Crystal  Symmetry  Functional  Result
Ti2Ta2CN3  R-3m  r2SCAN  conventional cell volume (hexagonal axes) 246.0 Å³; number of formula units Z 3
HfNCl  R-3m  PBE  volume of the unit cell (hexagonal axes) 346.9 Å³; number of formula units Z 6
monoclinic InGaTe3  Cm, #8  r2SCAN+rVV10  unit cell volume 335.8 Å³; number of atoms in the cell 10; volume per atom 33.58 Å³
monoclinic BaI2·2H2O  C2/c, #15  HSE06  volume of the conventional unit cell 686.5 Å³; number of atoms in the cell 36
hcp tantalum  P63/mmc, #194  spline MEAM (force field)  unit cell volume 38.87 Å³; number of atoms in the cell 2
monoclinic SrCoC2O6  C2/m, #12  PBE+U  unit-cell volume 240.8 Å³; number of formula units Z 2
monoclinic La2RuZn  P21/m, #11  r2SCAN  conventional cell volume (Z = 2) 203.2 Å³
WZ aluminum arsenide  -  PBEsol  volume of the unit cell 91.66 Å³; number of formula units Z 2; volume per atom 22.91 Å³
rhombohedral InGaNAs  R3m, #160  AM05  cell volume V (hexagonal axes) 463.5 Å³; number of atoms in the cell 24
monoclinic Ba4LiCu2AgAs4  Cm, #8  HSE06  volume of the unit cell 738.2 Å³; number of formula units Z 2; volume per atom 30.76 Å³
rhombohedral BeSnF4  R3, #146  r2SCAN+rVV10  conventional cell volume (hexagonal axes, Z = 3) 260.3 Å³; volume per atom 14.46 Å³
HP-bismuth oxide  P31c, #159  r2SCAN  cell volume (20 atoms) 321.0 Å³